Simulation summary

## AgW (space group Cmme)
r2SCAN+SOC results
volume of the conventional unit cell (8 atoms): 132.3 Å³

## CuBrCl8 (space group P-1)
DFT (PBE) results
unit cell volume: 378.9 Å³
number of atoms in the cell: 10

## Fe2PdCuSb2 (space group Pmma)
r2SCAN meta-GGA results
unit-cell volume (12 atoms): 198.1 Å³

## CdSnSSe (space group P-6m2)
mBEEF results
cell volume V: 194.6 Å³
number of atoms in the cell: 8
volume per atom: 24.32 Å³

## IrSe2Zr6 (space group P-62m)
r2SCAN meta-GGA results
cell volume (9 atoms): 180.4 Å³

## ordered Hf0.25Zr0.75Se2 (space group R-3m)
rVV10 results
volume of the unit cell (hexagonal axes, 36 atoms): 960.1 Å³

## CdSTe2Zn2 (space group I-4m2)
PET-OMAD-S (machine-learned potential) results
unit-cell volume: 320.2 Å³
number of formula units Z: 2

## C9H7BrO2 (space group P1)
r2SCAN+rVV10 results
volume of the unit cell: 376.6 Å³
number of formula units Z: 2